First-principles data

## RbHoO$_{2}$(10$\bar{1}$4)/RuAs$_{2}$(001) interface
r²SCAN+rVV10 results
ideal work of separation (W$_{sep}$): 0.798 J/m2
shortest distance across the interface: 1.89 angstrom
interface dipole potential step ΔV: -2.85 eV

## YRhCuGe2 [I-4m2]
r2SCAN results
width of the photon-energy range with hyperbolic dispersion: 0.00 eV
mean imaginary part of the interband dielectric function from 800 to 2500 nm: 29

## strontium scandium titanium oxide Sr$_{3}$Sc$_{2}$TiO$_{9}$ [P$\bar{3}$m1]
vdW-DF2 results
calculated band gap: 0.00 eV

## Lu$_{2}$Si$_{2}$O$_{7}$(110) on Mg$_{2}$V$_{2}$O$_{7}$(001)
r²SCAN+rVV10 with HSE06 band edges results
valence-band offset (Lu$_{2}$Si$_{2}$O$_{7}$ minus Mg$_{2}$V$_{2}$O$_{7}$): -0.32 eV
conduction-band offset (Lu$_{2}$Si$_{2}$O$_{7}$ minus Mg$_{2}$V$_{2}$O$_{7}$): 2.18 eV

## C$_{8}$H$_{8}$Br$_{2}$N$_{2}$OSTe [P$\bar{1}$]
r²SCAN+rVV10 results
electric field gradient V$_{zz}$ at O: 16.5 ×10²¹ V/m²
asymmetry parameter η of the O EFG tensor: 0.24
absolute value of eQV_zz/h at the oxygen nucleus: 10.2 MHz
highest nuclear quadrupole resonance frequency of oxygen: 3.03 MHz
electric field gradient V$_{zz}$ at Te: 69.4 ×10²¹ V/m²
asymmetry parameter η of the Te EFG tensor: 0.72

## intermetallic Zr$_{3}$Ni$_{2}$Zn$_{3}$ [P$\bar{6}$2m]
r2SCAN results
incompressibility: 124 GPa

## intermetallic Sc$_{3}$MgPd$_{12}$ [P4/mmm]
r2SCAN results
mean net atomic charge of Sc from Bader analysis: 1.66 e
mean net atomic charge of Mg from Bader analysis: 1.61 e
mean net atomic charge of Pd from Bader analysis: -0.55 e

## Cmcm Al2TiO5(010) on P63/mmc InSe(0001)
r²SCAN+rVV10 results
ideal work of separation (W$_{sep}$): 0.283 J/m2
shortest distance across the interface: 3.11 angstrom
interface dipole potential step ΔV: -0.0392 eV

## yttrium nickel gallium germanide Y$_{3}$NiGa$_{3}$Ge$_{2}$ [P$\bar{6}$2m]
r2SCAN results
d$_{NN}$(Ni–Ga): 2.60 angstrom
d$_{NN}$(Ga–Ge): 2.76 angstrom
d$_{NN}$(Y–Ni): 2.78 angstrom

## CuInSnTeSe$_{3}$ [P1]
PBEsol results
remark: doubtful: the gap is so narrow that the bands may be crossed or inverted
calculated band gap: 0.14 eV

## MgAl$_{2}$SiP$_{4}$ (230) surface [Pmc2$_{1}$]
r²SCAN+rVV10 results
surface energy σ: 1.08 J/m2

## magnesium scandium telluride MgSc$_{2}$Te$_{4}$ [Fd$\bar{3}$m]
r²SCAN + spin-orbit coupling results
SOC-corrected r2SCAN band gap: 0.47 eV

## Heusler Pd2TiAl [Fm-3m]
r2SCAN results
reflectance dip wavelength: 420 nm
R$_{min}$ at the reflectivity dip: 33 %

## MgIn$_{2}$Te$_{4}$ (magnesium indium telluride) [I$\bar{4}$2m]
r²SCAN+rVV10 results
mean net atomic charge of Mg from Bader analysis: 1.59 e
mean net atomic charge of In from Bader analysis: 0.82 e
mean net atomic charge of Te from Bader analysis: -0.81 e

## calcium silver tantalum oxide Ca$_{2}$AgTaO$_{6}$ [P2$_{1}$/m], holes
r²SCAN + spin-orbit coupling results
remark: The undoped crystal's own electrons and holes change the coefficient by 10 μV/K or more up to 10¹⁸ per cm³ at 600 K and up to 10¹⁹ at 900 K, and the second set's often at heavier doping and lower temperature too. Those values, of which some even have their sign reversed, hang on the gap, and on giving electrons and holes the same relaxation time. r2SCAN usually makes a gap too narrow. HSE06 gives these bands a gap of 1.67 eV
600 K Seebeck coefficient when doped to 1e+18 carriers per cubic centimeter: 736 uV/K
600 K Seebeck coefficient when doped to 1e+19 carriers per cubic centimeter: 586 uV/K
600 K Seebeck coefficient when doped to 1e+20 carriers per cubic centimeter: 389 uV/K
600 K Seebeck coefficient when doped to 1e+21 carriers per cubic centimeter: 195 uV/K

## intermetallic CoIr$_{3}$Ga$_{2}$Al$_{2}$ [Pn$\bar{3}$m]
r2SCAN results
shear modulus G: 97 GPa
tensile modulus: 255 GPa

## Ag2FeInO4 [P-3m1]
r²SCAN+U results
shear modulus G: 34.3 GPa
tensile modulus: 95.0 GPa
ν: 0.38
calculated density: 6.86 g cm⁻³
inverse volume compressibility: 131 GPa
elastic anisotropy index Aᵁ: 6.7

## amorphous Hf78Zr17Al5 oxynitride with 37% N
r2SCAN results
remark: a learned potential made the glass
total dielectric constant (electronic + ionic): 26.873

## CuNb4Te2Se6 [C2/m]
r²SCAN+rVV10 results
interlayer sliding barrier: 2.79 meV/Å²
sliding barrier ΔE$_{slide}$ (larger value if there are two inequivalent gaps): 2.79 meV/Å²

## Cd$_{2}$SnSiP$_{4}$ [I$\bar{4}$]
PBEsol results
elastic tensor component C$_{13}$: 59.14 GPa
elastic tensor component C$_{33}$: 97.35 GPa
elastic tensor component C$_{44}$: 46.30 GPa
Poisson's ratio ν$_{H}$ in the Hill approximation: 0.297
longitudinal sound velocity v$_{l}$ (polycrystalline): 5.147 km s⁻¹
polycrystalline shear wave velocity: 2.765 km s⁻¹

## AgMg$_{3}$(CO$_{3}$)$_{4}$ [C2]
r2SCAN results
elastic tensor component C$_{46}$: -16.8 GPa

## ScSb(100)/Te(10$\bar{1}$0) interface
r²SCAN+rVV10 results
remark: this method failed a lab check: work of separation
ideal work of separation (W$_{sep}$): 0.53 J/m2

## radium praseodymium indium telluride Ra$_{2}$PrInTe$_{5}$ [Cmc2$_{1}$]
r²SCAN+rVV10 results
effective electron mass m$_{n}$* in the direction of lowest mass: 0.15 m0
electron effective mass in the heaviest direction: 0.85 m0
electron DOS mass: 0.28 m0
vertical energy gap from the conduction band edge to the next band up: 0.62 eV
closest approach in energy of the next band to the lowest conduction band in the vicinity of the CBM: 0.47 eV
splitting between the spin-up and spin-down conduction band minima: 0.00 eV

## SrPtAsO$_{6}$ [P312]
r2SCAN results
unscreened free-electron (Drude) plasma energy: 0.57 eV
minimum unscreened plasma energy over polarizations: 0.40 eV
lowest plasmon energy: 1.00 eV
transparency bandwidth above the plasmon resonance: 0.00 eV
solar-weighted absorptance of an optically thick sample: 85 %
light transmittance τ$_{v}$ of a 10 nm layer: 90 %

## Na4Bi2O [P2/m], wavelength: 633, thickness: 10
r2SCAN results
color coordinate a*: -1
b*: 1
C*$_{ab}$: 2
total solar absorptance of a smooth, flat surface: 35 %
visible light transmittance of a film 10 nm thick: 73 %
photon-energy span of the hyperbolic band: 1.87 eV

## intermetallic V$_{4}$Rh$_{4}$Pd$_{5}$ [I4/m]
r²SCAN + spin-orbit coupling results
spin-only magnetisation: 0.22 T

## Ba2CaFeO6 [Fm-3m]
r²SCAN+U results
calculated E$_{g}$ (insulating spin channel): 1.87 eV

## Ag$_{2}$In$_{2}$TeS$_{3}$ [C2]
perturbation theory (r²SCAN) results
ε$_{∞}$ (AMSET input): 7.4

## L21 InAu2Dy
r2SCAN results
plasma frequency ω$_{p}$: 6.52 eV
root mean square (RMS) electron velocity on the Fermi surface: 9.47 ×10⁵ m/s
λ × ρ$_{0}$: 11.6 ×10⁻¹⁶ Ω m²

## La$_{2}$CuAgPt$_{4}$Zn$_{4}$ [P2/m]
PBEsol results
calculated band gap: 0.00 eV

## C$_{14}$H$_{14}$MnN$_{10}$ [P2$_{1}$/c]
r²SCAN+rVV10 results
shear modulus G: 7.2 GPa
tensile modulus: 19.2 GPa
ν: 0.33
calculated density: 1.60 g cm⁻³
inverse volume compressibility: 14.8 GPa
elastic anisotropy index Aᵁ: 9.0

## Tl2AgF7 [Cmmm]
r2SCAN results
m$_{e}$* along a: 0.35 m0
electron effective mass along b: 0.38 m0
m$_{e}$*[001]: 0.46 m0